First-principles data

Calculations on C7H6O3S (space group P21/c, No. 14) with r²SCAN+rVV10 yield an electron DOS mass mde of 8.8 m_e, a conduction band effective density of states Nc at 300 K of 6.6e+20 cm^-3, an energy separation to the next conduction band of 0.00 eV, an effective hole mass of 5.9 m_e, a valence-band density-of-states effective mass of 8.0 m_e and an effective density of states for holes at T = 300 K of 5.6e+20 cm^-3.

With DFT (r2SCAN), we obtain for Cu6CoGeS8 (space group F-43m, No. 216) an intraband plasma frequency of 2.49 eV, a Fermi velocity vF (rms) of 2.77 ×10⁵ m/s, a ρλ of 24.1 ×10⁻¹⁶ Ω m² and a current spin polarisation P of 48 %.

Calculations on La2GeSi3 (space group Fmmm) with DFT (r2SCAN) yield a ⟨V_Bader⟩(La) of 22.7 Å³, a ⟨V_Bader⟩(Ge) of 23.4 Å³ and a ⟨V_Bader⟩(Si) of 21.7 Å³.

With r²SCAN+rVV10 with HSE06 band edges, we obtain for R-3m BaTiF6(10-10) on P63mc CdSe(11-20) a valence band step from the substrate to the film of -4.80 eV and a conduction band step from the substrate to the film of 0.38 eV.

Calculations on FeGe(OH)6 (space group P1, No. 1) with vdW-DF3-opt2 yield a formation energy from the elements of -1.22 eV per atom.

With r²SCAN+SOC, we obtain for ScNi2Cd (space group Fm-3m, No. 225) (in the unit cell of ScPd2Cd) a density of states N(E) averaged over approximately EF ± 0.2 eV of 0.749 states/eV per atom, a highest spin magnetic moment among all atomic sites of 0.433 μB and a maximum absolute local orbital moment of 0.037 μB.

With DFT (r2SCAN), we obtain for La3TlC (space group Pm-3m, No. 221) a G of 39.2 GPa, an elastic modulus of 96.2 GPa, a ν of 0.23, a volumetric mass density of 7.29 g/cc, a bulk modulus of elasticity of 59.1 GPa and a universal elastic anisotropy index of 0.01.

Calculations on Cs2B2ZrO6 (space group R-3m, No. 166) with mBJ yield a computed minimum direct band gap of 4.831 eV.

Calculations on Sc4RhCu2Ag (space group R-3m) with DFT (r2SCAN) yield a lightness (L*) of 69, an a* of 9, a CIE 1976 b* coordinate of 10 and a C* (CIELAB color) of 14.

With HSE06+SOC, we obtain for holes in Li8N2Se (space group I41md, No. 109) a thermoelectric power at 300 K and a carrier density of 1e+18 cm⁻³ of 734 μV/K, a thermoelectric power at 300 K and a carrier density of 1e+19 cm⁻³ of 536 μV/K, a thermoelectric power at 300 K and a carrier density of 1e+20 cm⁻³ of 344 μV/K and a thermoelectric power at 300 K and a carrier density of 1e+21 cm⁻³ of 176 μV/K.

With DFT-PBEsol, we obtain for Cd5ZnS4Se2 (space group Pmm2, No. 25) a min. optical phonon freq. at Γ (imag. as negative) of 33.84 cm-1.

Calculations on ScZnGaGe (space group Pmmm) with DFT (r2SCAN) yield an elastic modulus c44 of 36.3 GPa, an elastic modulus c55 of 23.7 GPa and an elastic modulus c66 of 41.7 GPa.

With DFT (r2SCAN), we obtain for Zr3Sn (space group Pm-3m, No. 221) a volume-specific absorption cross-section σ_abs/V of a small sphere in H₂O (400–700 nm) of 16 μm²/μm³ and a volume-specific absorption cross-section σ_abs/V of a small sphere in H₂O (700–1350 nm) of 4.6 μm²/μm³.

With DFT-PBEsol, we obtain for WTiO4 (space group I-4m2) a formation energy from the elements of -2.47 eV per atom.

Calculations on neutral V_Se in cubic iron diselenide (Se-rich regime) with DFT (r2SCAN) yield an energy of formation with atoms fixed at their unrelaxed positions of 3.16 eV and a net moment change of 4 μB.

With r²SCAN+rVV10, we obtain for Na2Pa2Te5 (space group Cmce, No. 64) an electron occupation of the 6d subshell per protactinium atom of 2.7, an electron occupation of the 5f subshell per protactinium atom of 1.8, a mean energy of the filled protactinium 5f states measured from the valence band edge of -1.20 eV, an electron occupation of the 5s subshell per tellurium atom of 1.7, a mean energy of the filled tellurium 5s states measured from the valence band edge of -11.17 eV and an electron occupation of the 5p subshell per tellurium atom of 4.4.